Calculated properties

Sc3TaO7 [Cm] by r²SCAN -> unit cell volume (Z = 2) 287.8 Å³, volume per atom 13.08 Å³